When an yttrium monovacancy (VY) in monoclinic yttrium niobate is calculated with r2SCAN with HSE06 band edges (remark: further charges may be stable), the unpaired electron number in the q = +3 state is 2, the unpaired electron number in the q = +2 state is 1, the unpaired electron number in the q = +1 state is 2, the unpaired electron number in the q = 0 state is 1 and the unpaired electron number in the q = -3 state is 0.00.
We ran r2SCAN with HSE06 band edges on a lanthanum monovacancy (VLa) in H-type lanthanum disilicate (2i position, fractional coordinates 0.24, 0.72, 0.35) (remark: further charges may be stable) and found that its unpaired electron number in the q = +1 state is 0.00, its unpaired electron number in the q = -2 state is 1 and its unpaired electron number in the q = -3 state is 0.00.
When a chromium monovacancy (VCr) in C18H15CrNO3 (space group P-1) is calculated with r2SCAN+rVV10 with HSE06 band edges, the unpaired electron number in the q = 0 state is 0.00, the unpaired electron number in the q = -1 state is 1 and the unpaired electron number in the q = -2 state is 0.00.
When B on Zr's site in monoclinic ZrO2 (space group P21/c) is calculated with r2SCAN with HSE06 band edges, the unpaired electron number in the q = +2 state is 1, the unpaired electron number in the q = +1 state is 0.00, the unpaired electron number in the q = 0 state is 1 and the unpaired electron number in the q = -1 state is 0.00.
When manganese substituting for scandium (MnSc) in O12 Sc6 W1 (space group R-3) is calculated with r2SCAN with HSE06 band edges (remark: further charges may be stable), the unpaired electron number in the q = +2 state is 2, the unpaired electron number in the q = +1 state is 3, the unpaired electron number in the q = 0 state is 4 and the unpaired electron number in the q = -1 state is 5.
We ran r2SCAN+rVV10 with HSE06 band edges on arsenic substituting for tellurium (AsTe) in Al2 Te5 (space group C2/m) (4i position, fractional coordinates 0.41, 0, 0.12) and found that its unpaired electron number in the q = 0 state is 1 and its unpaired electron number in the q = -1 state is 0.00.
When magnesium substituting for sodium (MgNa) in Ga1 K6 Na3 Sb4 (space group P6_3/mmc) is calculated with r2SCAN+rVV10 with HSE06 band edges (remark: further charges may be stable), the unpaired electron number in the q = +1 state is 0.00 and the unpaired electron number in the q = 0 state is 1.
We ran r2SCAN with HSE06 band edges on a tellurium monovacancy (VTe) in Cd1 Cu2 Se3 Si1 Te1 (space group Cm) and found that its unpaired electron number in the q = +2 state is 0.00, its unpaired electron number in the q = 0 state is 0.00 and its unpaired electron number in the q = -1 state is 1.
We ran r2SCAN with HSE06 band edges on La on Ca's site in Na2Ca3Si6O16 (space group P-1) (site 2i at 0.4 0.65 0.98) (remark: further charges may be stable) and found that its unpaired electron number in the q = +1 state is 0.00 and its unpaired electron number in the q = 0 state is 1.
When an yttrium monovacancy (VY) in Ca1 S4 Y2 (space group Pnma) (Wyckoff 4c, x = 0.39, y = 0.25, z = 0.92) is calculated with r2SCAN with HSE06 band edges (remark: further charges may be stable), the unpaired electron number in the q = +3 state is 0.00, the unpaired electron number in the q = +2 state is 1, the unpaired electron number in the q = +1 state is 0.00, the unpaired electron number in the q = -1 state is 0.00, the unpaired electron number in the q = -2 state is 1 and the unpaired electron number in the q = -3 state is 0.00.
When Mg on Sc's site in CsScMo2O8 (space group P-3m1) is calculated with r2SCAN with HSE06 band edges (remark: further charges may be stable), the unpaired electron number in the q = 0 state is 1 and the unpaired electron number in the q = -1 state is 0.00.
When nickel substituting for titanium (NiTi) in rhombohedral barium titanate is calculated with r2SCAN with HSE06 band edges, the unpaired electron number in the q = +2 state is 0.00, the unpaired electron number in the q = 0 state is 0.00 and the unpaired electron number in the q = -2 state is 2.
When O vacancy in SrAl2O4 (space group P21) (site 2a at 0.34 0.5 0.33) is calculated with r2SCAN with HSE06 band edges (remark: further charges may be stable), the unpaired electron number in the q = +2 state is 0.00, the unpaired electron number in the q = +1 state is 1 and the unpaired electron number in the q = 0 state is 0.00.
When Si on B's site in Na3BP2 (space group P21/c) is calculated with r2SCAN with HSE06 band edges, the unpaired electron number in the q = +1 state is 0.00, the unpaired electron number in the q = 0 state is 1 and the unpaired electron number in the q = -1 state is 0.00.
When nickel substituting for tungsten (NiW) in monoclinic Sr2CaWO6 is calculated with r2SCAN with HSE06 band edges (remark: further charges may be stable), the unpaired electron number in the q = +1 state is 1, the unpaired electron number in the q = -1 state is 1, the unpaired electron number in the q = -2 state is 0.00, the unpaired electron number in the q = -3 state is 1 and the unpaired electron number in the q = -4 state is 2.
When nitrogen substituting for selenium (NSe) in α-germanium selenide (space group Pnma) is calculated with r2SCAN+rVV10 with HSE06 band edges, the unpaired electron number in the q = 0 state is 1 and the unpaired electron number in the q = -1 state is 0.00.
When a silicon-on-lithium antisite (SiLi) in Li1 N3 Si2 (space group Cmc2_1) is calculated with r2SCAN with HSE06 band edges, the unpaired electron number in the q = +3 state is 0.00, the unpaired electron number in the q = +2 state is 1, the unpaired electron number in the q = +1 state is 0.00, the unpaired electron number in the q = 0 state is 1, the unpaired electron number in the q = -1 state is 0.00 and the unpaired electron number in the q = -2 state is 1.
When carbon substituting for nitrogen (CN) in wurtzite-derived Mg2SbN3 (space group Cmc2_1) (4a (0, 0.35, 0.88)) is calculated with r2SCAN with HSE06 band edges (remark: further charges may be stable), the unpaired electron number in the q = 0 state is 1 and the unpaired electron number in the q = -1 state is 0.00.
When an interstitial magnesium atom (Mg_i) in 2H-tungsten disulfide (space group P6_3/mmc) is calculated with r2SCAN+rVV10 with HSE06 band edges (remark: further charges may be stable), the unpaired electron number in the q = +2 state is 0.00, the unpaired electron number in the q = +1 state is 1 and the unpaired electron number in the q = 0 state is 0.00.
When nitrogen substituting for oxygen (NO) in Sr3WO6 (tristrontium tungstate) (space group R-3) (Wyckoff site 18f, x = 0.03, y = 0.17, z = 0.9) is calculated with r2SCAN with HSE06 band edges (remark: further charges may be stable), the unpaired electron number in the q = +3 state is 0.00, the unpaired electron number in the q = +2 state is 1, the unpaired electron number in the q = 0 state is 1 and the unpaired electron number in the q = -1 state is 0.00.
When a sulfur-on-zinc antisite (SZn) in 8H-zinc sulfide (2b site (1/3, 2/3, 0.75)) is calculated with r2SCAN with HSE06 band edges, the unpaired electron number in the q = +2 state is 0.00, the unpaired electron number in the q = +1 state is 1, the unpaired electron number in the q = 0 state is 0.00, the unpaired electron number in the q = -1 state is 1 and the unpaired electron number in the q = -2 state is 0.00.
When an interstitial chromium atom (Cr_i) in C (carbon) (space group Fd-3m) is calculated with r2SCAN with HSE06 band edges, the unpaired electron number in the q = +2 state is 0.00, the unpaired electron number in the q = +1 state is 1, the unpaired electron number in the q = 0 state is 0.00 and the unpaired electron number in the q = -1 state is 1.
We ran r2SCAN with HSE06 band edges on lithium substituting for calcium (LiCa) in ordered Sr0.8Ca0.2O (space group I4/m) (remark: further charges may be stable) and found that its unpaired electron number in the q = 0 state is 1 and its unpaired electron number in the q = -1 state is 0.00.
When an aluminum monovacancy (VAl) in ordered CuIn0.5Al0.5Se2 (space group I-4) is calculated with r2SCAN with HSE06 band edges, the unpaired electron number in the q = -1 state is 2 and the unpaired electron number in the q = -2 state is 1.
We ran r2SCAN+rVV10 with HSE06 band edges on a calcium monovacancy (VCa) in Ba2 Ca1 Te3 (space group P-3m1) and found that its unpaired electron number in the q = +2 state is 0.00, its unpaired electron number in the q = -1 state is 1 and its unpaired electron number in the q = -2 state is 0.00.
We ran r2SCAN with HSE06 band edges on an aluminum monovacancy (VAl) in Al1 Ca3 N3 (space group P2_1/c) (remark: further charges may be stable) and found that its unpaired electron number in the q = +3 state is 0.00, its unpaired electron number in the q = 0 state is 1 and its unpaired electron number in the q = -3 state is 0.00.
When tin substituting for indium (SnIn) in ordered CuIn0.5Ga0.5S2 (space group I-4) is calculated with r2SCAN with HSE06 band edges, the unpaired electron number in the q = +1 state is 0.00, the unpaired electron number in the q = 0 state is 1 and the unpaired electron number in the q = -1 state is 0.00.
When nitrogen substituting for selenium (NSe) in GaSe (gallium selenide) (space group C2/m) (4i position, fractional coordinates 0.34, 0, 0.32) is calculated with r2SCAN+rVV10 with HSE06 band edges, the unpaired electron number in the q = 0 state is 1 and the unpaired electron number in the q = -1 state is 0.00.
When Ag vacancy in K2AgAs3Se6 (space group P21/c) is calculated with r2SCAN+rVV10 with HSE06 band edges (remark: further charges may be stable), the unpaired electron number in the q = 0 state is 1 and the unpaired electron number in the q = -1 state is 0.00.
When a magnesium monovacancy (VMg) in ordered Mg0.5Cd0.5Te (space group Pmc2_1) is calculated with r2SCAN+rVV10 with HSE06 band edges (remark: further charges may be stable), the unpaired electron number in the q = +2 state is 0.00, the unpaired electron number in the q = 0 state is 0.00, the unpaired electron number in the q = -1 state is 1 and the unpaired electron number in the q = -2 state is 0.00.
When In vacancy in ZnIn2Te3Se (space group P1) (site 1a at 0.48 0.52 1.0) is calculated with r2SCAN+rVV10 with HSE06 band edges, the unpaired electron number in the q = +1 state is 0.00, the unpaired electron number in the q = -2 state is 1 and the unpaired electron number in the q = -3 state is 0.00.
When an arsenic-on-indium antisite (AsIn) in Al2 As3 In1 (space group Cc) is calculated with r2SCAN+rVV10 with HSE06 band edges, the unpaired electron number in the q = +2 state is 0.00, the unpaired electron number in the q = +1 state is 1, the unpaired electron number in the q = 0 state is 0.00, the unpaired electron number in the q = -1 state is 1 and the unpaired electron number in the q = -2 state is 0.00.